Simulation summary

Li₂Mo₂O₅(SeO₃)₂ [Pmn2₁] | vdW-DF-cx | unit cell volume: 2670 Å³ | number of formula units Z: 12 | volume per atom: 13.09 Å³